Computed values

Compound; Space group; System; Functional; Remark; Result; observed
Li8PtO6; R-3; -; DFT-PBEsol; -; ε_s 10; -
GeAsTe4I3; P3m1; -; r²SCAN+D4, averaged at 300 K; -; avg. m_h* 2.07 m_0; -
1700 °C-grown diamond (C) Be-doped to 10^18.4 cm⁻³; -; -; VASP (PBEsol); -; dopant supersaturation 2.89 eV; -
Ag1 P2 Sb1 Se6; R3; -; r²SCAN+rVV10; -; "mass density 5.03 g/cm3; energy relative to the most stable decomposition products -12 meV/atom; cohesive energy per atom 3.11 eV/atom"; -
RbAlMo2O8; P-3m1; -; DFT-HSE06; -; calculated energy gap 5.4 eV; -
B2 WMo; Pm-3m; -; AM05; -; "N(E) within ~0.2 eV of E_F 0.512 states/eV per atom; average electron speed at the Fermi level 6.424 10⁵ m/s"; -
scandium magnesium silicide (ScMgSi); Cmcm; -; DFT-r2SCAN; -; E_f -0.4 eV/atom; -
copper magnesium sulfide (CuMgS4); P21/c; -; DFT-r2SCAN; -; calculated energy gap 0.0 eV; -
Cl1 N1 O2 Th2; Pmmn; -; r²SCAN+rVV10; -; net magnetic moment μ 0.0 μB per atom; -
C2 Cu1 K2 O8 Sr2; Cmce; -; DFT-r2SCAN; -; cell volume per atom 13 Å^3/atom; -
ordered Mg0.5Zn0.5O; P-6m2; [1-100] axis strained uniaxially by -2%; PET-OMat-S (machine-learned potential); -; cell volume per atom 12 Å^3/atom; -
HfBe2; I41/amd; -; DFT-r2SCAN; -; "mass density 8.31 g/cm3; energy relative to the most stable decomposition products 57 meV/atom; cohesive energy per atom 4.80 eV/atom; electronic DOS g(E_F) 0.60 per eV per atom"; HfBe2 (P6/mmm): density = 8.322 g/cm³ (X-ray density)
chalcopyrite CdSnP2; -; -; r²SCAN+rVV10; -; cell volume per atom 25 Å^3/atom; -
rock-salt CaO; -; +3.6% (001) biaxial strain; DFT-PBEsol; -; "mass density 3.240 g/cm3; avg. NN distance r_NN 2.348 angstrom; minimum first-shell distance around O 2.348 angstrom; distance from O to its farthest first-shell neighbor 2.474 angstrom; strain along the (001) plane normal -1.689 %"; unstrained CaO (Fm-3m): density = 3.35 g/cm³ (theoretical (fully dense))
Zr2Al4C5; R-3m; -; r²SCAN, for the best-conducting or the mean polarisation; above a zero of ε1 at 0.76 eV that is too damped to count; energy of the lowest-lying plasmon mode for the most conducting or the mean polarization 19.95 eV; -
wurtzite InSb; P63mc; +2% biaxial strain in the (0001) plane, other dimensions held; AM05; -; "elastic strain energy 8.841 meV/atom; mean biaxial stress (tension positive) 1.829 GPa"; -
ZrTi2S6; C2/m; -; r²SCAN+rVV10; -; cell volume per atom 20 Å^3/atom; -
B1 Ga1 P1 Sb1; P3m1; [0001] axis strained uniaxially by -3%; DFT-PBEsol; -; "length of lattice vector a 3.753 angstrom; c 6.075 angstrom; mass density 5.228 g/cm3; avg. NN distance r_NN 2.130 angstrom; minimum first-shell distance around B 1.958 angstrom; distance from B to its farthest first-shell neighbor 1.958 angstrom"; -
calcium antimonide (Ca3Sb2); Pnma; sodium atom occupying a calcium lattice site; the study of a defect (r²SCAN+rVV10, against HSE06's band edges); -; defect formation energy for a midgap Fermi level, minimized over the allowed atomic chemical potentials 0.60 eV; -
Hf1 Si1 Te1; P4/nmm; -; DFT-HSE06; -; calculated energy gap 0.0 eV; -
C1 N1 O1 Tl1; Ima2; -; r²SCAN, of the electrons alone, at long wavelengths; -; "optical birefringence 0.152; index of refraction 2.084"; -
lithium silver chloride (Li3AgCl4); Pm-3m; -; DFT-PBEsol; -; conduction-band effective mass 0.32 m_0; -
B3 K1 Na2 O6; Cc; -; DFT-r2SCAN; -; "high-frequency dielectric constant 2.35; frequency of the lowest-lying optical mode 72 cm-1; highest zone-centre vibrational frequency including the LO shift 1568 cm-1; inverse effective dielectric constant (1/ε_∞ − 1/ε_0) 0.287"; -
intermetallic TiWMoNi; F-43m; -; PET-OMat-S (machine-learned potential); -; minimum optical phonon frequency ω_min at the Γ point (imaginary modes negative) 146.9 cm-1; -